Calculated properties

tetragonal BaSr2CaNi (space group P4/mmm, tetragonal) / DFT-r2SCAN / energy above the convex hull 93 meV per atom / E_coh 2.43 eV atom⁻¹ / N(EF) 0.68 per eV per atom / band-structure Sommerfeld coefficient γ_band 8.00 mJ/(mol K²) / density 3.21 g/cc
monoclinic MnTeS4 (space group P2/m, monoclinic) / r2SCAN+rVV10 / energy above the convex hull 88 meV per atom / E_coh 3.36 eV atom⁻¹ / N(EF) 0.05 per eV per atom / band-structure Sommerfeld coefficient γ_band 0.66 mJ/(mol K²) / density 4.05 g/cc / SOC-corrected formation energy -0.305 eV atom⁻¹
monoclinic Y4BBr6 (space group C2/c, monoclinic) / r2SCAN+rVV10 / energy above the convex hull 0.0 meV per atom / E_coh 4.72 eV atom⁻¹ / N(EF) 0.30 per eV per atom / band-structure Sommerfeld coefficient γ_band 7.7 mJ/(mol K²) / density 4.60 g/cc
rhombohedral La2MgPtO6 (space group R-3, rhombohedral) / DFT-r2SCAN / CV at 50 K 40 J/(mol K) / CV at 100 K 92 J/(mol K) / CV at 200 K 162 J/(mol K) / CV at 298 K 198 J/(mol K) / CV at 600 K 234 J/(mol K) / CV at 1000 K 243 J/(mol K)
Ca12Pd6Sn (space group Im-3) / DFT-r2SCAN / energy above the convex hull 82 meV per atom / E_coh 3.32 eV atom⁻¹ / N(EF) 0.37 per eV per atom / band-structure Sommerfeld coefficient γ_band 16.7 mJ/(mol K²) / density 3.83 g/cc / SOC-corrected formation energy -0.534 eV atom⁻¹
tetragonal Zr2WGe2 (space group P4/mbm, tetragonal) / DFT-r2SCAN / energy above the convex hull 56 meV per atom / E_coh 6.06 eV atom⁻¹ / N(EF) 0.27 per eV per atom / band-structure Sommerfeld coefficient γ_band 3.20 mJ/(mol K²) / density 9.56 g/cc / SOC-corrected formation energy -0.641 eV atom⁻¹
cubic NiIn2 (space group Fm-3m, cubic) / PBEsol+DMFT / electronic specific-heat coefficient γ 3.486 mJ/(mol K²)
Ti2Ni3As4 (space group P21/m) / PET-MAD, harmonic, on a structure that the potential relaxed and DFT didn't / upper-to-lower edge frequency ratio of the lowest phonon band gap (machine-learning potential, 1 if no gap) 1 / ZPE (MLIP) 34.7 meV per atom / vibrational entropy at 298 K by a learned potential 270.9 J/(mol K)